First-principles data

Compound  Space group  Theory  Result
trigonal Ba3CdTa2O9  P-3m1, no. 164  r²SCAN  Fröhlich α (electrons) 3.41; electron polaron binding energy E_p 220 meV; ⟨ħω_LO⟩ 62 meV
tetragonal Sr4BiAsO  I4mm, no. 107  r²SCAN+rVV10 and r²SCAN  Fröhlich α (electrons) 1.07; electron polaron binding energy E_p 26 meV; electron polaron mass 0.32 m0; Fröhlich coupling constant α for holes 1.54; hole polaron binding energy 37 meV
tetragonal HfTi2Pt4Sb4  I-42m, no. 121  r²SCAN  Fröhlich α (electrons) 0.227; electron polaron binding energy E_p 5.5 meV; electron polaron mass 0.91 m0; ⟨ħω_LO⟩ 24 meV
orthorhombic BaTa2O6  Pbam, no. 55  r²SCAN  Fröhlich α (electrons) 4.11; electron polaron binding energy E_p 306 meV; Fröhlich coupling constant α for holes 4.27; hole polaron binding energy 319 meV; ⟨ħω_LO⟩ 72 meV
orthorhombic MgBeTe2  Pmn2_1, no. 31  r²SCAN+rVV10 and r²SCAN  Fröhlich α (electrons) 0.485; electron polaron binding energy E_p 21 meV; electron polaron mass 0.40 m0; Fröhlich coupling constant α for holes 0.639; hole polaron binding energy 28 meV; ⟨ħω_LO⟩ 43 meV
monoclinic Ba2Mg2As2O  C2/m, no. 12  r²SCAN  Fröhlich α (electrons) 1.44; electron polaron binding energy E_p 37 meV; electron polaron mass 0.51 m0; ⟨ħω_LO⟩ 25 meV
La2O2(O2)  C2/m  r²SCAN  Fröhlich α (electrons) 3.51; electron polaron binding energy E_p 221 meV
monoclinic AgSi2BO6  C2/c, no. 15  r²SCAN  Fröhlich α (electrons) 2.53; electron polaron binding energy E_p 172 meV; electron polaron mass 1.0 m0; Fröhlich coupling constant α for holes 6.38; ⟨ħω_LO⟩ 66 meV
tetragonal BaC2  I4/mmm  r²SCAN  Fröhlich α (electrons) 2.96; electron polaron binding energy E_p 117 meV; electron polaron mass 1.0 m0; Fröhlich coupling constant α for holes 7.58; ⟨ħω_LO⟩ 38 meV
orthorhombic In4Se3  Pnnm, no. 58  r²SCAN+rVV10 and r²SCAN  Fröhlich α (electrons) 0.440; electron polaron binding energy E_p 7.0 meV; electron polaron mass 0.13 m0; Fröhlich coupling constant α for holes 0.903; hole polaron binding energy 15 meV; ⟨ħω_LO⟩ 16 meV
orthorhombic Rb3PbCl5  Pnma, no. 62  r²SCAN+rVV10 and r²SCAN  Fröhlich α (electrons) 9.28; ⟨ħω_LO⟩ 21 meV
PbSbF7  P-1  r²SCAN+rVV10 and r²SCAN  Fröhlich α (electrons) 7.98; Fröhlich coupling constant α for holes 14.0; ⟨ħω_LO⟩ 29 meV
monoclinic BaAg2TiF8  P2/m, no. 10  r²SCAN  Fröhlich α (electrons) 12.6; Fröhlich coupling constant α for holes 16.3; ⟨ħω_LO⟩ 36 meV
triclinic YPS4  P-1, no. 2  r²SCAN+rVV10 and r²SCAN  Fröhlich α (electrons) 1.55; electron polaron binding energy E_p 52 meV; electron polaron mass 1.2 m0; Fröhlich coupling constant α for holes 1.89; hole polaron binding energy 65 meV; polaron-renormalized hole effective mass 2.0 m0
hexagonal K5AuP2  P6_3/mmc, no. 194  r²SCAN+rVV10 and r²SCAN  Fröhlich α (electrons) 1.66; electron polaron binding energy E_p 29 meV; electron polaron mass 0.43 m0; ⟨ħω_LO⟩ 17 meV
tetragonal In2SiTe  I-42d, no. 122  r²SCAN+rVV10 and r²SCAN  Fröhlich α (electrons) 0.116; electron polaron binding energy E_p 2.4 meV; electron polaron mass 0.063 m0; Fröhlich coupling constant α for holes 0.266; hole polaron binding energy 5.5 meV; polaron-renormalized hole effective mass 0.31 m0
tetragonal GaO  P4_12_12, no. 92  r²SCAN  Fröhlich α (electrons) 1.64; electron polaron binding energy E_p 111 meV; electron polaron mass 1.2 m0; Fröhlich coupling constant α for holes 5.63; ⟨ħω_LO⟩ 66 meV
cubic PtS2  Fd-3m, no. 227  r²SCAN  Fröhlich α (electrons) 0.102; electron polaron binding energy E_p 4.0 meV; electron polaron mass 0.40 m0; ⟨ħω_LO⟩ 40 meV
Sr3AlAs3  Cmce  r²SCAN+rVV10 and r²SCAN  Fröhlich α (electrons) 1.17; electron polaron binding energy E_p 28 meV; electron polaron mass 0.67 m0; Fröhlich coupling constant α for holes 1.48; hole polaron binding energy 36 meV; polaron-renormalized hole effective mass 1.1 m0
triclinic YPSe4  P-1, no. 2  r²SCAN+rVV10 and r²SCAN  Fröhlich α (electrons) 1.00; electron polaron binding energy E_p 25 meV; electron polaron mass 0.83 m0; ⟨ħω_LO⟩ 25 meV
vacancy-ordered double perovskite Rb2PdCl6  Fm-3m  r²SCAN+rVV10 and r²SCAN  Fröhlich α (electrons) 2.48; electron polaron binding energy E_p 39 meV; electron polaron mass 1.1 m0; Fröhlich coupling constant α for holes 4.31; hole polaron binding energy 69 meV; polaron-renormalized hole effective mass 5.9 m0
trigonal Nb3TeI7  P3m1, no. 156  r²SCAN+rVV10 and r²SCAN  Fröhlich α (electrons) 0.447; electron polaron binding energy E_p 7.7 meV; electron polaron mass 1.0 m0; Fröhlich coupling constant α for holes 0.731; hole polaron binding energy 13 meV; polaron-renormalized hole effective mass 3.0 m0
orthorhombic SrCa2WN4  Pbca, no. 61  r²SCAN  Fröhlich α (electrons) 2.92; electron polaron binding energy E_p 142 meV; ⟨ħω_LO⟩ 47 meV
Sm2O2(CN2)  P-3m1  r²SCAN  Fröhlich α (electrons) 2.29; electron polaron binding energy E_p 146 meV; electron polaron mass 1.3 m0; Fröhlich coupling constant α for holes 5.32; hole polaron binding energy 354 meV; polaron-renormalized hole effective mass 21 m0
orthorhombic RbY(SeO3)2  Pnma, no. 62  r²SCAN  Fröhlich α (electrons) 10.4; Fröhlich coupling constant α for holes 6.61; ⟨ħω_LO⟩ 44 meV
triclinic Na2Se2O7  P-1, no. 2  r²SCAN  Fröhlich α (electrons) 3.24; electron polaron binding energy E_p 150 meV; electron polaron mass 1.3 m0; Fröhlich coupling constant α for holes 10.5; ⟨ħω_LO⟩ 44 meV
rhombohedral LiGaSiO4  R3, no. 146  r²SCAN  Fröhlich α (electrons) 1.89; electron polaron binding energy E_p 154 meV; electron polaron mass 0.70 m0; ⟨ħω_LO⟩ 80 meV
Pb3O2(SO4)  P21/m  r²SCAN+rVV10 and r²SCAN  Fröhlich α (electrons) 4.18; electron polaron binding energy E_p 164 meV; electron polaron mass 3.8 m0; Fröhlich coupling constant α for holes 6.73; ⟨ħω_LO⟩ 37 meV
KSmPdO3  C2/m  r²SCAN  Fröhlich α (electrons) 2.49; electron polaron binding energy E_p 119 meV; ⟨ħω_LO⟩ 45 meV
RbScCr2O8  C2/m  r²SCAN  Fröhlich α (electrons) 4.65; electron polaron binding energy E_p 249 meV; electron polaron mass 6.7 m0; Fröhlich coupling constant α for holes 7.32; ⟨ħω_LO⟩ 51 meV
ilmenite-type CaSnO3  -  r²SCAN  Fröhlich α (electrons) 1.59; electron polaron binding energy E_p 115 meV; electron polaron mass 0.53 m0; Fröhlich coupling constant α for holes 4.90; hole polaron binding energy 371 meV; ⟨ħω_LO⟩ 70 meV
Tl2Pt2O7 pyrochlore  -  r²SCAN  Fröhlich α (electrons) 0.814; electron polaron binding energy E_p 25 meV; electron polaron mass 0.54 m0; Fröhlich coupling constant α for holes 1.49; hole polaron binding energy 46 meV; polaron-renormalized hole effective mass 2.3 m0